r2SCAN+D3(BJ)-ATM+SOC gives AlCuGe (space group F-43m, #216) a unit cell volume of 187.5 Å³ and a number of atoms in the cell of 12.